Simulation summary

| Crystal | Space group | Theory | Remark | Result |
|---|---|---|---|---|
| fcc Co | - | SevenNet-0 (machine-learned potential) | - | unit-cell volume (4 atoms) 43.70 Å³; volume per atom 10.93 Å³ |
| rhombohedral ThNH | R-3m, rhombohedral | r2SCANh | - | unit-cell volume (hexagonal axes, Z = 6) 273.6 Å³; volume per atom 15.20 Å³ |
| monoclinic InGa2AlSb2As2 | Cm, monoclinic | DFT (PBE) | - | unit-cell volume 452.5 Å³; number of formula units Z 2 |
| In15Bi4Sb | P4/mmm | r2SCAN+rVV10 | - | unit-cell volume (20 atoms) 549.0 Å³ |
| orthorhombic RaCuScSe2S | Cmcm, orthorhombic | hybrid DFT (HSE06) | - | unit-cell volume 573.1 Å³; number of formula units Z 4 |
| InNbO4 | I41/a | MACE-MPA-0 (machine-learned potential) | - | unit-cell volume 288.6 Å³; number of formula units Z 4; volume per atom 12.03 Å³ |
| Cu10InSn | C2/m | DFT (PBEsol) | - | unit-cell volume (24 atoms) 309.9 Å³ |
| Ta2VB6 | R-3m | DFT (PBEsol) | - | unit-cell volume (hexagonal axes) 234.1 Å³; number of atoms in the cell 27; volume per atom 8.671 Å³ |
| Mg2Ti3Pt23 | P4/mmm | DFT (r2SCAN) | - | unit-cell volume (28 atoms) 423.9 Å³; volume per atom 15.14 Å³ |
| Pb2Zn3SeTe4 | Immm | DFT (PBEsol) | - | unit-cell volume 522.3 Å³; number of formula units Z 2 |
| cubic Sr4Al6O12Se | I-43m, cubic | r2SCAN+rVV10 | - | unit-cell volume 803.6 Å³; number of formula units Z 2 |
| orthorhombic Ru2AsS | Pmm2, orthorhombic | MACE-MPA-0 (machine-learned potential) | doubtful: it relaxed to a cell whose proportions differ from the given one's by over 8% | unit-cell volume 60.83 Å³; number of atoms in the cell 4 |
| WAs | Cmcm | DFT (r2SCAN) | - | unit-cell volume (Z = 12) 380.6 Å³ |
| monoclinic CsSc16Hf6Te36 | P2/m, monoclinic | r2SCAN+rVV10 | - | unit-cell volume (59 atoms) 1963 Å³ |
| NiTiGeO5 | P-1 | r2SCAN+U | - | unit-cell volume 162.1 Å³; number of atoms in the cell 16 |
| Y2GeI2 | P-3m1 | r2SCAN+D4 | - | unit-cell volume 165.5 Å³; number of formula units Z 1 |
| monoclinic SiSeS | P2_1/c, monoclinic | r2SCAN+rVV10 | - | unit-cell volume (12 atoms) 299.9 Å³ |
| monoclinic ZnAl3GeN5 | Cm, monoclinic | DFT (r2SCAN) | - | unit-cell volume (Z = 2) 216.0 Å³ |
| MnNBr | P-6m2 | rVV10 | not the ground state | unit-cell volume 112.9 Å³; number of formula units Z 2; volume per atom 18.82 Å³ |
| triclinic K2Cr2O7 | P-1, triclinic | DFT (r2SCAN) | - | unit-cell volume 720.3 Å³; number of atoms in the cell 44 |
| cubic PdIn | Pm-3m, cubic | TM | - | unit-cell volume 34.33 Å³; number of atoms in the cell 2; volume per atom 17.16 Å³ |
| triclinic CrNbOF5 | P1, triclinic | r2SCAN+rVV10 | - | unit-cell volume 102.3 Å³; number of atoms in the cell 8; volume per atom 12.79 Å³ |
| cubic Cs2Zn3Sn2Bi6 | I-43m, cubic | DFT (r2SCAN) | - | unit-cell volume (52 atoms) 1752 Å³; volume per atom 33.69 Å³ |
| TaW4 | I4/mmm | EAM (force field) | - | unit-cell volume 161.9 Å³; number of formula units Z 2 |